{"compound": "tetragonal GeTcO₄", "space_group": "I4₁md", "method": "HSE06", "mean AM spin splitting at the HSE06 level [eV]": 0.175}
{"compound": "ScMo(BO3)2", "space_group": "C2/c", "method": "a test of r²SCAN's magnetic order (no splitting calculated)", "remark": "not an altermagnet", "mean AM spin splitting at the HSE06 level [eV]": 0.000}